Calculated properties

Crystal; Symmetry; Theory; Result
Hf3TaS6Se2; C2/m; optB88-vdW; unit cell volume (Z = 2) 535.5 Å³
RbP3; I4/mcm; r2SCAN+D3(BJ); "unit cell volume (Z = 4) 517.8 Å³; volume per atom 32.36 Å³"
Ga4TeSeS2; Pm; PET-OMAD-S (machine-learned potential); "unit cell volume 204.7 Å³; number of formula units Z 1; volume per atom 25.59 Å³"
InMg; P4/mmm; TPSS; unit cell volume (2 atoms) 45.88 Å³
SrNiIn2; Cmcm; r2SCAN; unit cell volume (Z = 4) 375.8 Å³
Na2PaI8; C2/m; r2SCAN+rVV10; "unit cell volume 976.6 Å³; number of atoms in the cell 22; volume per atom 44.39 Å³"
wolframite InTaO4; -; MACE-MPA-0+D3(BJ) (machine-learned potential); "unit cell volume 147.9 Å³; number of formula units Z 2"
CaC2; I4/mmm; r2SCAN; "unit cell volume (6 atoms) 95.56 Å³; volume per atom 15.93 Å³"